DFT results

[HSE06+D3(BJ)] C3H6N8O6 in P-1, triclinic: lowest optical phonon at the zone centre (negative if imaginary) = 36.05 cm⁻¹
[PBEsol] NiSnF6 in R-3: lowest optical phonon at the zone centre (negative if imaginary) = 123.3 cm⁻¹
[r2SCAN] BeCuGaTe3 in Cm: lowest optical phonon at the zone centre (negative if imaginary) = 58.97 cm⁻¹
[MACE-MPA-0 (machine-learned potential)] RbCu3OSe in P3m1, trigonal: lowest optical phonon at the zone centre (negative if imaginary) = 55.34 cm⁻¹
[r²SCAN+D3(BJ)-ATM] Cs2OsO2F4 in C2/m, monoclinic: lowest optical phonon at the zone centre (negative if imaginary) = 59.45 cm⁻¹, mean electronic relative permittivity = 2.645, long-wavelength refractive index (mean over directions) = 1.626
[MACE-MPA-0 (machine-learned potential)] MnFe4PdPt2 in Pmmm, orthorhombic: lowest optical phonon at the zone centre (negative if imaginary) = 85.99 cm⁻¹
[r2SCAN] Pb4PtS4Se in R-3m, rhombohedral: lowest optical phonon at the zone centre (negative if imaginary) = 23.28 cm⁻¹
[PBEsol] Ti3V3Al2C4 in P-3m1, trigonal: lowest optical phonon at the zone centre (negative if imaginary) = 80.80 cm⁻¹, resistivity from phonons at 300 K (in the basal plane) = 14.62 μΩ cm, resistivity from phonons at 300 K (along c) = 139.6 μΩ cm, electron-phonon coupling constant λ = 0.177, electrons' mean free path at 300 K = 11.51 nm
[r2SCAN] TaPt in Amm2: lowest optical phonon at the zone centre (negative if imaginary) = 76.59 cm⁻¹
[LDA] rock salt ZrC, biaxial ε∥ = -1.5%, (110) plane: lowest optical phonon at the zone centre (negative if imaginary) = 456.0 cm⁻¹
[PBEsol] Al3B2As5 in R3m, +1.2% biaxial strain in the (10-10) plane: lowest optical phonon at the zone centre (negative if imaginary) = 50.68 cm⁻¹
[PBEsol] ZrTaNbSi6 in P2, monoclinic: lowest optical phonon at the zone centre (negative if imaginary) = 109.9 cm⁻¹, electron-phonon coupling constant λ = 0.237, electrons' mean free path at 300 K = 16.86 nm
[HSEsol] BaN2 in C2/c, monoclinic, cell parameters taken from RaN2: lowest optical phonon at the zone centre (negative if imaginary) = 65.59 cm⁻¹
[HSE06] W2CSi in Pmm2, orthorhombic: lowest optical phonon at the zone centre (negative if imaginary) = 118.5 cm⁻¹
[r2SCAN] CsHgInI6 in P312: lowest optical phonon at the zone centre (negative if imaginary) = 22.77 cm⁻¹, mean electronic relative permittivity = 3.821, long-wavelength refractive index (mean over directions) = 1.955
[PBEsol] CaAlIn in I4/mmm, tetragonal: lowest optical phonon at the zone centre (negative if imaginary) = 70.93 cm⁻¹, resistivity from phonons at 300 K (in the basal plane) = 21.24 μΩ cm, resistivity from phonons at 300 K (along c) = 28.00 μΩ cm, electron-phonon coupling constant λ = 0.446, electrons' mean free path at 300 K = 8.110 nm
[MACE-MPA-0+D3(BJ) (machine-learned potential)] ordered Cd0.75Zn0.25S0.75Te0.25 in Pm, monoclinic, biaxial ε∥ = +0.5%, (010) plane: lowest optical phonon at the zone centre (negative if imaginary) = 37.15 cm⁻¹
[PBEsol] La3In2Al in P-3m1, trigonal: lowest optical phonon at the zone centre (negative if imaginary) = 59.94 cm⁻¹
[PBEsol] Al2AuZn3 in R-3m, rhombohedral: lowest optical phonon at the zone centre (negative if imaginary) = -60.81 cm⁻¹
[r2SCAN] KCuH2 in C2/m, monoclinic: lowest optical phonon at the zone centre (negative if imaginary) = 63.87 cm⁻¹
[PBEsol] AgTaWMo in Cmm2, orthorhombic: lowest optical phonon at the zone centre (negative if imaginary) = 27.56 cm⁻¹, electron-phonon coupling constant λ = 0.748, electrons' mean free path at 300 K = 5.142 nm
[r2SCAN] V6Al2C in Immm, orthorhombic: lowest optical phonon at the zone centre (negative if imaginary) = 77.53 cm⁻¹
[PET-OMAD-S (machine-learned potential)] NaSbS2 in R3m, rhombohedral: lowest optical phonon at the zone centre (negative if imaginary) = 67.91 cm⁻¹
[HSE06] ordered Al0.5Ga1.5Se3 in P1, triclinic: lowest optical phonon at the zone centre (negative if imaginary) = 51.79 cm⁻¹